Calculated properties

The point defect Brᵢ (q = 0) in ReCl₂Br₂ in Immm (30-atom supercell) was studied in LDA, where its calculated energy separation between the highest filled and lowest empty states equals 0.185 eV.

Within HSE06, ZnSb₂F₁₂ in P1̄ is found to have an optical dielectric constant of 2.16, an optical index n of 1.47, a birefringence Δn of 0.003, an optical reflectivity at photon energies below Eg of 0.036 and an electronic polarizability of 12.8 Å³ per formula unit.

Within r2SCAN+rVV10, the GaAs (100)/AlInP₂ (001) [zincblende (100)] interface, coincidence cell 4 is found to have a shortest interatomic distance across the interface of 2.39 angstrom.

Within r2SCAN+rVV10, SnVO₃F in P2₁/c is found to have a density of 5.72 g/cm³, a formation energy ΔEcp relative to the most competing phases of 21 meV per atom, a cohesive energy (E_coh) of 5.43 eV atom⁻¹ and a N(EF) of 0.13 per eV per atom.